First-principles data

Sr2CoN2 [I4/mmm] / DFT-r2SCAN / vibrational entropy (50 K): 11.0 J/(mol K) / vibrational entropy (100 K): 42.5 J/(mol K) / vibrational entropy (200 K): 98.5 J/(mol K) / vibrational entropy (298 K): 139.0 J/(mol K) / vibrational entropy (600 K): 218.5 J/(mol K) / vibrational entropy (1000 K): 280.5 J/(mol K)
Ba4BiAsO [I4mm] / r²SCAN+rVV10 / vibrational entropy (50 K): 73.5 J/(mol K) / vibrational entropy (100 K): 158.2 J/(mol K) / vibrational entropy (200 K): 264.6 J/(mol K) / vibrational entropy (298 K): 331.1 J/(mol K) / vibrational entropy (600 K): 450.8 J/(mol K) / vibrational entropy (1000 K): 539.7 J/(mol K)
Y6TeO12 [R-3] / DFT-r2SCAN / vibrational entropy (50 K): 17 J/(mol K) / vibrational entropy (100 K): 80 J/(mol K) / vibrational entropy (200 K): 230 J/(mol K) / vibrational entropy (298 K): 363 J/(mol K) / vibrational entropy (600 K): 652 J/(mol K) / vibrational entropy (1000 K): 884 J/(mol K)
SrMgH4 [Cmc21] / DFT-r2SCAN / vibrational entropy (50 K): 8.4 J/(mol K) / vibrational entropy (100 K): 25.2 J/(mol K) / vibrational entropy (200 K): 55.2 J/(mol K) / vibrational entropy (298 K): 81.0 J/(mol K) / vibrational entropy (600 K): 148.2 J/(mol K) / vibrational entropy (1000 K): 213.0 J/(mol K)
CaLaAgF6 [P3] / DFT-r2SCAN / vibrational entropy (50 K): 29.7 J/(mol K) / vibrational entropy (100 K): 81.0 J/(mol K) / vibrational entropy (200 K): 182.7 J/(mol K) / vibrational entropy (298 K): 259.2 J/(mol K) / vibrational entropy (600 K): 406.8 J/(mol K) / vibrational entropy (1000 K): 520.2 J/(mol K)
AgCu2PS4 [I-42m] / DFT-r2SCAN / vibrational entropy (50 K): 37.6 J/(mol K) / vibrational entropy (100 K): 93.6 J/(mol K) / vibrational entropy (200 K): 186.4 J/(mol K) / vibrational entropy (298 K): 253.6 J/(mol K) / vibrational entropy (600 K): 384.8 J/(mol K) / vibrational entropy (1000 K): 484.0 J/(mol K)
Sn(SO3)2 [P2_1/c] / DFT-r2SCAN / vibrational entropy (50 K): 18.0 J/(mol K) / vibrational entropy (100 K): 52.2 J/(mol K) / vibrational entropy (200 K): 118.8 J/(mol K) / vibrational entropy (298 K): 173.7 J/(mol K) / vibrational entropy (600 K): 298.8 J/(mol K) / vibrational entropy (1000 K): 405.0 J/(mol K)
Ca3Mn2O7 [Cmc21] / r²SCAN+U / vibrational entropy (50 K): 7 J/(mol K) / vibrational entropy (100 K): 41 J/(mol K) / vibrational entropy (200 K): 133 J/(mol K) / vibrational entropy (298 K): 216 J/(mol K) / vibrational entropy (600 K): 397 J/(mol K) / vibrational entropy (1000 K): 542 J/(mol K)
InGaWO6 [P-31c] / DFT-r2SCAN / vibrational entropy (50 K): 11.7 J/(mol K) / vibrational entropy (100 K): 42.3 J/(mol K) / vibrational entropy (200 K): 109.8 J/(mol K) / vibrational entropy (298 K): 169.2 J/(mol K) / vibrational entropy (600 K): 302.4 J/(mol K) / vibrational entropy (1000 K): 411.3 J/(mol K)
Ag2Mn2AlS6 [C2/m] / DFT-r2SCAN / vibrational entropy (50 K): 46 J/(mol K) / vibrational entropy (100 K): 121 J/(mol K) / vibrational entropy (200 K): 255 J/(mol K) / vibrational entropy (298 K): 351 J/(mol K) / vibrational entropy (600 K): 534 J/(mol K) / vibrational entropy (1000 K): 672 J/(mol K)
La2MoSiO8 [P2_1/c] / DFT-r2SCAN / vibrational entropy (50 K): 20 J/(mol K) / vibrational entropy (100 K): 71 J/(mol K) / vibrational entropy (200 K): 169 J/(mol K) / vibrational entropy (298 K): 248 J/(mol K) / vibrational entropy (600 K): 422 J/(mol K) / vibrational entropy (1000 K): 566 J/(mol K)
Cu2Ga2Se3S [C2] / DFT-r2SCAN / vibrational entropy (50 K): 33.6 J/(mol K) / vibrational entropy (100 K): 97.6 J/(mol K) / vibrational entropy (200 K): 203.2 J/(mol K) / vibrational entropy (298 K): 275.2 J/(mol K) / vibrational entropy (600 K): 409.6 J/(mol K) / vibrational entropy (1000 K): 510.4 J/(mol K)
orthorhombic Bi2SiO5 [Cmc2_1] / DFT-r2SCAN / vibrational entropy (50 K): 21.6 J/(mol K) / vibrational entropy (100 K): 60.0 J/(mol K) / vibrational entropy (200 K): 128.0 J/(mol K) / vibrational entropy (298 K): 183.2 J/(mol K) / vibrational entropy (600 K): 300.8 J/(mol K) / vibrational entropy (1000 K): 396.8 J/(mol K)
Tb5O4(SeO3)2Cl3 [C2/m] / DFT-r2SCAN / vibrational entropy (50 K): 52 J/(mol K) / vibrational entropy (100 K): 162 J/(mol K) / vibrational entropy (200 K): 358 J/(mol K) / vibrational entropy (298 K): 510 J/(mol K) / vibrational entropy (600 K): 820 J/(mol K) / vibrational entropy (1000 K): 1064 J/(mol K)
rock-salt LuS [Fm-3m] / DFT-r2SCAN / vibrational entropy (50 K): 10.2 J/(mol K) / vibrational entropy (100 K): 26.0 J/(mol K) / vibrational entropy (200 K): 50.8 J/(mol K) / vibrational entropy (298 K): 68.4 J/(mol K) / vibrational entropy (600 K): 101.8 J/(mol K) / vibrational entropy (1000 K): 126.8 J/(mol K)
CdAlSbTe [R3m] / r²SCAN+rVV10 / vibrational entropy (50 K): 29.6 J/(mol K) / vibrational entropy (100 K): 67.6 J/(mol K) / vibrational entropy (200 K): 122.8 J/(mol K) / vibrational entropy (298 K): 159.2 J/(mol K) / vibrational entropy (600 K): 226.8 J/(mol K) / vibrational entropy (1000 K): 277.2 J/(mol K)